At the EAM (force field) level, Pt [R-3m] shows an E − E_fcc of 8.54 meV/atom.